Calculated properties

Calculations on Zn6SSeTe4 (#156) with DFT-r2SCAN yield a conventional cell volume (12 atoms) of 312.7 Å³. Calculations on Ba3SiO (#176) with HSEsol yield a unit-cell volume of 296.6 Å³, a number of atoms in the cell of 10 and a volume per atom of 29.66 Å³.